Computed values

tetragonal CsAg2PS4 [I-42m, #121]; r2SCAN+rVV10; unit cell volume (16 atoms): 381.6 Å³; volume per atom: 23.85 Å³
triclinic MoNO2F5 [P1, #1]; r2SCAN+rVV10; unit cell volume (9 atoms): 120.9 Å³; volume per atom: 13.43 Å³
orthorhombic Nb-Ir compound NbIr [Pnma, #62]; DFT (PBEsol); unit cell volume: 126.3 Å³; number of formula units Z: 4
monoclinic Nb-Ni-Pd compound Nb8Ni3Pd [C2/m, #12]; MACE-MPA-0 (machine-learned potential); unit cell volume (Z = 2): 384.8 Å³
monoclinic Tl4SSe [C2/m, #12]; DFT (PBEsol); unit cell volume (12 atoms): 360.3 Å³
Ag3AsS3 [R3c]; r2SCAN meta-GGA; unit cell volume (hexagonal axes, 42 atoms): 911.8 Å³
Rb2Ni3O7 [P-1]; r2SCAN+U+rVV10; unit cell volume (24 atoms): 310.6 Å³; volume per atom: 12.94 Å³
hexagonal Pt2Si3 (platinum silicide) [P6_3/mmc, #194]; PET-OMat-S (machine-learned potential); unit cell volume (10 atoms): 163.0 Å³
tetragonal MgZnSe2 (magnesium zinc selenide) [P-4m2, #115]; r2SCAN+rVV10; unit cell volume (4 atoms): 96.80 Å³; volume per atom: 24.20 Å³
ZrTiCo2As2 [P-4m2]; DFT (PBEsol); unit cell volume (6 atoms): 90.71 Å³
2H-vanadium disulfide [P6_3/mmc, #194]; r2SCAN+rVV10; unit cell volume: 106.4 Å³; number of atoms in the cell: 6
monoclinic RbC4N5 [P2_1/c, #14]; r2SCAN meta-GGA; unit cell volume (Z = 4): 691.2 Å³; volume per atom: 17.28 Å³